Computed values

We ran GGA-PBEsol on Ga5InBAs7 (space group R3m, #160) (+1.5% uniaxial strain along [0001]) and found that its volume per atom is 22.3 Å^3/atom.

When CaPt3Ge (space group P4mm) is calculated with r²SCAN, the abs. cross section per particle volume (small sphere in water, 400–700 nm) is 16 μm²/μm³ and the abs. cross section per particle volume (small sphere in water, 700–1350 nm) is 4.0 μm²/μm³.

We ran r²SCAN on Ta3LaO9 (space group Pnma, #62) and found that its calculated smallest direct gap including spin–orbit coupling (SOC) is 3.27 eV.

When Np2HgBr8 (space group C2/m, #12) is calculated with r²SCAN+rVV10, the E_above_hull is 168 meV per atom, the cohesive energy of the solid is 3.44 eV per atom, the density is 5.78 g/cm3 and the SOC-corrected formation energy is -1.384 eV per atom.

When FeGeO6H6 (space group P1, #1) is calculated with LAK, the enthalpy of formation is -1.31 eV per atom.

We ran GGA-PBE on Co3Nd4Ge8 (space group Pmm2, #25) and found that its volume per atom is 19.7 Å^3/atom.

When CdMg2Se3 (space group Cc, #9) is calculated with r²SCAN and r²SCAN+rVV10 (remark: signs depend on the cell's orientation), the EO coefficient r33 is 2.10 pm/V, the EO coefficient r21 is 1.39 pm/V, the EO coefficient r62 is 1.31 pm/V, the EO coefficient r11 is -1.22 pm/V, the EO coefficient r23 is -0.96 pm/V and the EO coefficient r42 is -0.96 pm/V.

We ran GGA-PBEsol on Zr2Hf2O (space group P4/mmm, #123) and found that its B0 is 143 GPa.

We ran HSE on the (0 1 0) facet of Al2Ga3P3S3 (space group Pmm2, #25) (outermost layer GaP, subsurface GaP and GaP, from the bulk band edges) and found that its CBM depth below vacuum is 3.17 eV.

When the (1 1 -1) facet of SnHgCu2Te2S2 (space group C2, #5) is calculated with r²SCAN+rVV10, the γ_surf is 0.49 J m⁻².

When AlIn5Zr6 (space group Immm, #71) is calculated with r²SCAN, the Zr 4d PDOS per atom integrated over occupied states is 3.1, the occupied Zr 4d band centre relative to EF is -1.59 eV, the In 5s PDOS per atom integrated over occupied states is 1.0, the occupied In 5s band centre relative to EF is -6.19 eV, the In 5p PDOS per atom integrated over occupied states is 2.3 and the occupied In 5p band centre relative to EF is -2.78 eV.

We ran TASK on GaCoV2 (space group Ama2, #40) and found that its near-Fermi-level density of states (DOS, window half-width ≈ 0.2 eV) is 0.845 states/eV per atom.

We ran HSE12s on ZrIr2Pt (space group P4/mmm) and found that its elastic stiffness coefficient c13 is 205.2 GPa, its elastic stiffness coefficient c33 is 470.3 GPa, its elastic stiffness coefficient c44 is 219.3 GPa, its Poisson's ratio from the Hill-averaged bulk and shear moduli is 0.241, its isotropic aggregate VP is 5.439 km/s and its transverse wave speed cT in a polycrystalline solid is 3.176 km/s.

When TcTl3Br7 (space group Cm, #8) is calculated with r²SCAN+rVV10, the energy separation to the next valence band of the same spin is 0.04 eV.

We ran r²SCAN on Lu2Ni21B6 (space group Fm-3m) and found that its largest site-resolved magnetic moment is 0.43 μB, its magnetic polarization J is 0.04 T, its absolute spin polarisation at the Fermi level is 13 % and its ferromagnetic stabilization energy relative to the lowest competing magnetic order is 6 meV per magnetic atom.

We ran LDA on Pt3BaB2 (space group P6/mmm, #191) (on the lattice of BaRh3B2) and found that its near-Fermi-level density of states (DOS, window half-width ≈ 0.2 eV) is 0.534 states/eV per atom.